Computed values

formula, symmetry, theory, Curie-Weiss temperature θ_CW [K]
CaAg2ZnF8, P-1, r²SCAN, -40
Y3MnGaS7, P63, r²SCAN, -397